- Sn3Ba9N2 (space group P-3m1, no. 164), (0001) facet, top layer Sn, then 3 Ba: r2SCAN tensile surface stress averaged over directions 0.4 N/m
- AlB2-type molybdenum diboride, (11-20) facet, 4.5 Å thick: r2SCAN density of states within about 0.2 eV of the Fermi level 0.558 states/eV per atom
- FeY2C (space group Immm, no. 71), ferromagnetic order: GAM net moment 0.53 μB/atom
- In5N2AsSb2 (space group Cm, no. 8): r2SCAN lowest optical phonon at the zone centre (negative if imaginary) 39.83 cm⁻¹